First-principles data

GaPaBr6 (space group C2/m); r2SCAN+rVV10; effective density of states in the valence band at room temperature 8.3e+19 cm⁻³; ΔE(VB1–VB2) 0.91 eV
Gd₄Na₅Si₄O₁₆F (space group I4̄); r²SCAN; ΔEf -3.15 eV/atom
TlKS₅ (space group Cm); r²SCAN; static k value 9.4
RbCO₂N₅ (space group Cc), electrons; HSE06 + spin-orbit coupling (remark: The electrons are so heavy that they may hop rather than move in bands, which the calculation assumes); thermoelectric power (TEP) at room temperature with doping of 1e+18 per cubic centimetre -792 uV/K; thermoelectric power (TEP) at room temperature with doping of 1e+19 per cubic centimetre -593 uV/K; thermoelectric power (TEP) at room temperature with doping of 1e+20 per cubic centimetre -394 uV/K; thermoelectric power (TEP) at room temperature with doping of 1e+21 per cubic centimetre -194 uV/K
amorphous Si-B-O-N (cation ratio Si:B = 77:23, N/(N+O) = 0.5); r2SCAN+rVV10 (remark: a learned potential made the glass); compressional wave velocity 8.04 km s⁻¹; transverse sound velocity 4.60 km s⁻¹
CdMgSe₂ (space group Pmc2₁), holes; r2SCAN + spin-orbit coupling; thermoelectric power (TEP) at room temperature with doping of 1e+18 per cubic centimetre 557 uV/K; thermoelectric power (TEP) at room temperature with doping of 1e+19 per cubic centimetre 361 uV/K; thermoelectric power (TEP) at room temperature with doping of 1e+20 per cubic centimetre 180 uV/K; thermoelectric power (TEP) at room temperature with doping of 1e+21 per cubic centimetre 54 uV/K
RuNdAsO (space group P4/nmm), (101) facet, outermost layer As, subsurface RuO; r²SCAN; half the trace of the surface stress tensor (tensile positive) 1.3 N/m
MoCuSbO₆ (space group P4₂nm); r2SCAN+U; effective mass of electrons 2.20 m₀
PtCuSr₂O₆ (space group R3̄); r²SCAN; computed band gap with SOC 0.00 eV
Sn₂AgSe₃ (space group Immm), (110) facet; r2SCAN+rVV10; specific surface energy 0.47 J m-2
FeTiAs (space group P6̄2m); MS1; V/N 13.2 Å³/atom
aluminum orthoniobate (space group P2/c); r²SCAN; computed bandgap 3.70 eV
SnIn₃La₈ (space group Pmmn); r²SCAN; net magnetic moment μ 0.38 μB per atom
Fe₂YB₂ (space group I4/mmm); r²SCAN; perceptual lightness L* 74; CIE a* -1; b* 0.00; C*ab 1
ZnAu₂Ti (space group P4/mmm), cell parameters taken from ScAu₂Zn; GGA-PBEsol (remark: doubtful); ħω_p,c 4.918 eV
AlGa₂InO₆ (space group P2₁/m); r²SCAN; V/N 11.1 Å³/atom
C₆H₈Cl₂N₂O₂Zn (space group Pc); r2SCAN+rVV10; linear pressure coefficient of Eg -25.4 meV/GPa; computed volume deformation potential of the band gap aV 0.40 eV; computed volume deformation potential of the minimum direct band gap 0.46 eV; bulk modulus of elasticity 15.8 GPa
Sn₂Pb₂S₃Te (space group P1̄), (100) facet, 20.7 Å thick film; LDA (remark: doubtful: the gap is so narrow that the bands may be crossed or inverted); computed direct band gap 0.214 eV
Cd₂K₂O₃ (space group P2₁/c), temperature: 300 K; r²SCAN; force from third-order IFCs as % of that from second-order IFCs at classical thermal displacements 27; percent 4-phonon contribution to τ⁻¹ of heat-carrying phonons 29; off-diagonal contribution to lattice thermal conductivity in percent 37
Ti₂SiTe₂ (space group R3̄m); r2SCAN+rVV10; net magnetic moment μ 0.00 μB per atom
ilmenite NiTiO3 (space group R-3); r2SCANh; computed bandgap 3.83 eV
Al₃AuZr₃Si₂ (space group P6̄2m); r²SCAN; optical absorption per unit volume of a small spherical particle in water between 400 and 700 nm 12 μm²/μm³; optical absorption per unit volume of a small spherical particle in water between 700 and 1350 nm 4.1 μm²/μm³
Ga₂Rh₄CaSi (space group R3̄m); r²SCAN; V/N 15.4 Å³/atom
V₂TiC₂ (space group Immm), (011) facet; r²SCAN; specific surface energy 2.75 J m-2